First-principles data

crystal & space group & theory & result \\
\hline
WRh3Zn2 & #123 & r2SCAN & electrons per atom (filled shells, W 5d) 4.7; band centre from the Fermi level (filled shells, W 5d) -3.01 eV; electrons per atom (filled shells, Rh 4d) 8.5; band centre from the Fermi level (filled shells, Rh 4d) -2.59 eV; electrons per atom (filled shells, Zn 3d) 10; band centre from the Fermi level (filled shells, Zn 3d) -6.99 eV \\
SrZn2AlSn & #107 & r2SCAN & electrons per atom (filled shells, Sn 5p) 3.8; band centre from the Fermi level (filled shells, Sn 5p) -2.50 eV \\
Sc2Rh3Si5 & #15 & r2SCAN & electrons per atom (filled shells, Sc 3d) 1.9; band centre from the Fermi level (filled shells, Sc 3d) -2.40 eV; electrons per atom (filled shells, Rh 4d) 8.4; band centre from the Fermi level (filled shells, Rh 4d) -3.90 eV; electrons per atom (filled shells, Si 3p) 2.8; band centre from the Fermi level (filled shells, Si 3p) -4.41 eV \\
HfTi2Al & Cmcm & r2SCAN & electrons per atom (filled shells, Hf 5d) 3.2; band centre from the Fermi level (filled shells, Hf 5d) -1.61 eV; electrons per atom (filled shells, Ti 3d) 2.9; band centre from the Fermi level (filled shells, Ti 3d) -1.20 eV; electrons per atom (filled shells, Al 3p) 2.5; band centre from the Fermi level (filled shells, Al 3p) -2.42 eV \\
Ce2FeO5 & Pnma & r2SCAN+U & electrons per atom (filled shells, Ce 5d) 1.3; band centre from the valence band top (filled shells, Ce 5d) -4.48 eV; electrons per atom (filled shells, Ce 4f) 1.0; band centre from the valence band top (filled shells, Ce 4f) -1.45 eV; electrons per atom (filled shells, Fe 3d) 5.7; band centre from the valence band top (filled shells, Fe 3d) -6.83 eV \\
CaMg12Zn5 & #71 & r2SCAN & electrons per atom (filled shells, Zn 3d) 10; band centre from the Fermi level (filled shells, Zn 3d) -7.60 eV \\
Mg8Ir2Au & #12 & r2SCAN & electrons per atom (filled shells, Ir 5d) 8.8; band centre from the Fermi level (filled shells, Ir 5d) -2.23 eV; electrons per atom (filled shells, Au 5d) 9.8; band centre from the Fermi level (filled shells, Au 5d) -5.14 eV \\
CsSmZnTe3 & #63 & r2SCAN+rVV10 & electrons per atom (filled shells, Cs 5p) 6.0; band centre from the valence band top (filled shells, Cs 5p) -8.49 eV; electrons per atom (filled shells, Sm 5d) 2.0; electrons per atom (filled shells, Zn 3d) 10; band centre from the valence band top (filled shells, Zn 3d) -6.91 eV; electrons per atom (filled shells, Te 5s) 1.8 \\
C16H10O5 & #7 & r2SCAN+rVV10 & electrons per atom (filled shells, C 2p) 2.7; band centre from the valence band top (filled shells, C 2p) -4.56 eV; electrons per atom (filled shells, H 1s) 0.7; band centre from the valence band top (filled shells, H 1s) -5.21 eV; electrons per atom (filled shells, O 2p) 4.5; band centre from the valence band top (filled shells, O 2p) -3.59 eV \\
Ba3MnTa4O15 & P4/mbm & r2SCAN+U & electrons per atom (filled shells, O 2p) 5.0; band centre from the valence band top (filled shells, O 2p) -3.01 eV \\
Pd10Au11Sn3 & #99 & r2SCAN & electrons per atom (filled shells, Sn 5p) 2.4; band centre from the Fermi level (filled shells, Sn 5p) -4.29 eV \\
TiTaSi & #70 & r2SCAN & electrons per atom (filled shells, Ti 3d) 2.9; band centre from the Fermi level (filled shells, Ti 3d) -1.66 eV; electrons per atom (filled shells, Ta 5d) 4.2; band centre from the Fermi level (filled shells, Ta 5d) -2.27 eV; electrons per atom (filled shells, Si 3p) 3.0; band centre from the Fermi level (filled shells, Si 3p) -4.00 eV \\